Calculated properties

crystal  space group  functional  orbital moment of the most magnetic atom in r2SCAN [μB]
tetragonal FeAl₂B₂ (iron aluminum boride)  P4/mbm, No. 127  r2SCAN with spin-orbit coupling in second variation  0.009